According to r²SCAN, BiZrTaO6 in P-31c (at 300 K) has a frequency below which phonons contribute 50% of κL of 131 cm^-1 and a frequency below which phonons contribute 90% of κL of 413 cm^-1.